First-principles data

At the MACE-MPA-0 (machine-learned potential) level, NiAu (space group #166) shows a cell volume V (hexagonal axes, Z = 3) of 88.52 Å³ and a volume per atom of 14.75 Å³. According to DFT-LDA, CoNiSi₄ (space group #123) has a cell volume V (Z = 1) of 74.66 Å³. According to r²SCAN, TiPd14Cu (space group P4/mmm) has a cell volume V (Z = 1) of 235.2 Å³. At the r²SCAN+rVV10 level, Sn5S2SeTe2 (space group C2/m) shows a cell volume V of 550.8 Å³ and a number of formula units Z of 2. At the GGA-PBE level, Ga4AlPSb4 (space group Cm) shows a cell volume V of 560.6 Å³ and a number of atoms in the cell of 20. At the GGA-PBEsol level, Th₅Pt₂In₄ (space group #55) shows a cell volume V of 566.3 Å³ and a number of atoms in the cell of 22. According to GGA-PBEsol, CuO (space group P3m1) has a cell volume V of 110.6 Å³ and a number of atoms in the cell of 10. At the r²SCAN level, CePr3N4 (space group Cmmm) shows a cell volume V of 276.2 Å³, a number of atoms in the cell of 16 and a volume per atom of 17.26 Å³.